{"formula": "SnZnO2", "sg": "R-3m", "xc": "PBEsol", "conventional cell volume (hexagonal axes) [Å³]": 297.8, "number of formula units Z": 6, "volume per atom [Å³]": 12.41}
{"formula": "HfMoN", "sg": "P4/nmm", "xc": "PBEsol", "conventional cell volume [Å³]": 77.45, "number of atoms in the cell": 6}
{"formula": "V2Fe", "sg": "P-3m1", "xc": "HISS", "conventional cell volume [Å³]": 70.12, "number of formula units Z": 2}
{"formula": "YSc2In", "sg": "I-4m2", "xc": "r2SCAN", "conventional cell volume (8 atoms) [Å³]": 201.4, "volume per atom [Å³]": 25.18}